BaSeO3 (#161) was studied in DFT-HSE06, where its calculated E_gap equals 4.9 eV. FeCo4Pt (P6/mmm) (+4.5% shear strain between [0001] and [11-20]) was studied in DFT-PBEsol, where its total magnetic moment per atom equals 1.6 μB/atom. Within DFT-HSE06, an As-on-S substitution in braggite PdPt3S4 (1 out of 16) is found to have a calculated largest eigenvalue gap in the neighborhood of the Fermi level of 1.116 eV and a calculated E_LUMO − E_HOMO of 0.000 eV. Within DFT-r2SCAN, Gd2OSeF2 (#176) (T = 600 K) is found to have a median group speed of heat-carrying modes in the direction of poorest heat conduction of 1.7 km s⁻¹ and a median lifetime of phonons carrying heat along the worst-conducting direction of 12 ps. SrCrSn(PO4)3 (R-3) was studied in r²SCAN+U shifted to the HSE06 gap, where its direct optical absorption onset E_onset at 1 μm⁻¹ equals 6.18 eV, its calculated energy difference ΔE (absorption onset minus band gap) equals 0.80 eV, its direct optical absorption onset E_onset at 10 μm⁻¹ equals 6.37 eV, its direct absorption coefficient at 589 nm equals 0.00 per μm and its theoretical maximum power conversion efficiency of a 0.5 μm thick solar cell from direct absorption equals 0.0 %. Nb3TiMo4 (#123) was studied in MACE-MPA-0 (machine-learned potential), where its lowest ω_opt(Γ) (< 0 if imaginary) equals 46.95 cm^-1. NpNbO4 (#15) was studied in r²SCAN+U, where its electric field gradient V_zz at Nb equals -10.6 ×10²¹ V/m², its Nb-site field-gradient asymmetry parameter equals 0.09, its absolute value of eQV_zz/h at the niobium nucleus equals 81.9 MHz and its highest-frequency Nb NQR line equals 13.6 MHz. Y2BiSe (#166) was studied in r²SCAN+rVV10, where its reflectance (λ = 450 nm) equals 38 %, its reflectance (λ = 550 nm) equals 30 %, its reflectance (λ = 633 nm) equals 29 % and its reflectance (λ = 650 nm) equals 30 %. ScGaO3 (#155) was studied in r²SCAN+D3(BJ)-ATM, where its lowest ω_opt(Γ) (< 0 if imaginary) equals 177.3 cm^-1, its mean electronic dielectric constant ε_∞ equals 4.247, its static refractive index n(0) averaged over directions equals 2.061 and its birefringence (n_e − n_o) equals -0.066. Within DFT-r2SCAN, ScMg3Pt4 (#51) is found to have a volume-specific absorption cross-section σ_abs/V of a small sphere in H₂O (400–700 nm) of 22 μm²/μm³ and a volume-specific absorption cross-section σ_abs/V of a small sphere in H₂O (700–1350 nm) of 4.0 μm²/μm³. Within r²SCAN+rVV10, CsZnScTe2Se (#63) is found to have a volume of 31 Å^3/atom. Within DFT-r2SCAN, SrCa5Mg3 (P63/mcm) is found to have an interband imaginary permittivity ε″ at 3 eV of 3.3 and an interband imaginary permittivity ε″ at 5 eV of 3.1. Zr2Ge (#62) was studied in DFT-r2SCAN, where its DOS at E_F equals 0.69 per eV per atom. Within r²SCAN+U, BaTi6O12 (#2) is found to have a volume of 12 Å^3/atom. Within r²SCAN+rVV10, TlInGeSe3 (#11) is found to have a calculated E_gap of 0.5 eV. a cubic ErAuSn (110)/cubic Si (110) junction was studied in r²SCAN+rVV10, where its ideal work of separation equals 2.22 J m-2, its minimum distance across the interface d_min equals 2.47 Å and its interface dipole potential equals -1.05 eV.